DFT results

| Crystal | Theory | Unit cell volume [Å³] | Number of formula units Z |
|---|---|---|---|
| wolframite-type InVO4 | DFT-r2SCAN | 131.8 | 2 |